Calculated properties

## tetragonal LaRhSi₃ (I4mm), (001) facet
r2SCAN meta-GGA results
dissociative adsorption barrier of gas-phase H₂ (r2SCAN): 0.35 eV
DFT-r2SCAN transition-state energy for bond cleavage in H₂: 0.35 eV
r2SCAN energy of H₂ fragments coadsorbed on neighboring sites: -0.20 eV

## orthorhombic ZrTiSi₃Sb (Cmcm), (010) facet
r2SCAN meta-GGA results
remark: on (010), nearest to Sb
dissociative adsorption barrier of gas-phase H₂ (r2SCAN): 0.99 eV
DFT-r2SCAN transition-state energy for bond cleavage in H₂: 0.99 eV
r2SCAN energy of H₂ fragments coadsorbed on neighboring sites: 0.08 eV

## Sc3Cu4Ge4 (Immm), (121) surface
r2SCAN meta-GGA results
remark: on (121), nearest to Cu
dissociative adsorption barrier of gas-phase H₂ (r2SCAN): 0.31 eV
kinetic barrier to dissociation of surface-bound H₂ with the r2SCAN meta-GGA: 0.55 eV
DFT-r2SCAN transition-state energy for bond cleavage in H₂: 0.31 eV
r2SCAN energy of H₂ fragments coadsorbed on neighboring sites: -0.08 eV